DFT results

Q: What does r²SCAN+rVV10 give for a-Si3B2 (2.215 g/cm3) (remark: a learned potential made the glass)?
A: The Young's modulus of elasticity is 136.143 GPa, the average CN is 4.607, the average bond length is 2.108 angstrom, the formation energy is 0.303 eV per atom and the calculated pressure is -4.613 GPa.

Q: What does r²SCAN+rVV10 give for amorphous C83H11Si6 at 2.085 g/cm³ (remark: a learned potential made the glass)?
A: The Young's modulus of elasticity is 196.344 GPa, the average CN is 3.194, the average bond length is 1.516 angstrom, the formation energy is 0.463 eV per atom and the calculated pressure is 0.956 GPa.

Q: What does r²SCAN+rVV10 give for a-SiCNH (atomic ratio Si:C:N:H = 40:19:30:11, 2.540 g/cm3) (remark: a learned potential made the glass)?
A: The Young's modulus of elasticity is 202.381 GPa, the average bond length is 1.823 angstrom, the formation energy is -0.462 eV per atom and the calculated pressure is -5.727 GPa.

Q: What does r²SCAN+rVV10 give for amorphous SiC:H (66 at.% Si, 26 at.% C and 8 at.% H, density 2.214 g/cm³) (remark: a learned potential made the glass)?
A: The Young's modulus of elasticity is 123.298 GPa, the average bond length is 2.124 angstrom, the formation energy is 0.251 eV per atom and the calculated pressure is -5.255 GPa.

Task: estimate the r²SCAN+rVV10 result for a-SiNH (atomic ratio Si:N:H = 59:25:16, 2.550 g/cm3) (remark: a learned potential made the glass).
Answer: Young's modulus of elasticity 140 GPa, average CN 3.70, average bond length 2.035 angstrom, formation energy -0.306 eV per atom and calculated pressure 4.4 GPa